Crystal & Space group & Theory & E above hull [meV atom⁻¹] & Cohesive energy [eV/atom] & DOS at the Fermi level [per eV per atom] & Unrenormalised electronic heat capacity coefficient [mJ/(mol K²)] & Calculated density [g/cc] & SOC-corrected formation energy [eV/atom] \\
\hline
monoclinic CoRh$_6$Pt & C2/m & r2SCAN meta-GGA & 35 & 5.38 & 1.23 & 23.12 & 13.23 & -0.001 \\